We ran r2SCAN+rVV10 on KUSe4 (C2/m) and found that its weighted surface energy γ̄ (Wulff shape) is 0.41 J/m2, its fraction of the Wulff shape covered by the predominant {hkl} family is 32 %, its Wulff shape flatness is 1.15, its crystal elongation from the Wulff construction is 1.41, its sphericity of the equilibrium crystal shape is 0.87 and its ΔE_f (5 nm particle) is -1.091 eV per atom. When Au2CsNa6 (R-3m, no. 166) is calculated with r2SCAN+rVV10, the weighted surface energy γ̄ (Wulff shape) is 0.24 J/m2, the fraction of the Wulff shape covered by the predominant {hkl} family is 31 %, the Wulff shape flatness is 1.24, the crystal elongation from the Wulff construction is 1, the sphericity of the equilibrium crystal shape is 0.92 and the ΔE_f (5 nm particle) is -0.034 eV per atom. When GaP (zinc-blende, F-43m) is measured, the surface energy is 1.9 J/m² ((110) face). When wurtzite gallium phosphide is calculated with GGA-PBEsol, the weighted surface energy γ̄ (Wulff shape) is 0.85 J/m2, the fraction of the Wulff shape covered by the predominant {hkl} family is 40.3 % and the Wulff shape flatness is 1. We ran r2SCAN+rVV10 on AlMgSc3 (Cmcm, no. 63) and found that its weighted surface energy γ̄ (Wulff shape) is 1.445 J/m2, its fraction of the Wulff shape covered by the predominant {hkl} family is 28 %, its Wulff shape flatness is 1.02, its crystal elongation from the Wulff construction is 1.03 and its ΔE_f (5 nm particle) is 0.022 eV per atom. When Al2SeSi (P-4m2, no. 115) (face: (0 0 1)) is calculated with r2SCAN+rVV10, the weighted surface energy γ̄ (Wulff shape) is 0.93 J/m2, the fraction of the Wulff shape covered by the predominant {hkl} family is 58 %, the Wulff shape flatness is 1.12, the crystal elongation from the Wulff construction is 1, the sphericity of the equilibrium crystal shape is 0.94 and the ΔE_f (5 nm particle) is -0.169 eV per atom. When Ge2KLiS6Y2 (P2_1/m, no. 11) is calculated with r2SCAN+rVV10, the weighted surface energy γ̄ (Wulff shape) is 0.38 J/m2, the fraction of the Wulff shape covered by the predominant {hkl} family is 30 %, the Wulff shape flatness is 1.12, the crystal elongation from the Wulff construction is 2.07, the sphericity of the equilibrium crystal shape is 0.83 and the ΔE_f (5 nm particle) is -1.408 eV per atom. Experiment gives SiO2 (phase not stated) a mean surface energy of 0.307 J/m² (silica). We ran r2SCAN+rVV10 on silica (C2/m, no. 12) (remark: with most of the surface rearranged) and found that its weighted surface energy γ̄ (Wulff shape) is 0.63 J/m2, its fraction of the Wulff shape covered by the predominant {hkl} family is 65 %, its Wulff shape flatness is 3.23, its crystal elongation from the Wulff construction is 1.4 and its ΔE_f (5 nm particle) is -2.888 eV per atom. When hexagonal magnesium boron nitride is calculated with r²SCAN, the weighted surface energy γ̄ (Wulff shape) is 1.39 J/m2, the fraction of the Wulff shape covered by the predominant {hkl} family is 49 %, the Wulff shape flatness is 1, the crystal elongation from the Wulff construction is 2.09, the sphericity of the equilibrium crystal shape is 0.89 and the ΔE_f (5 nm particle) is -0.907 eV per atom.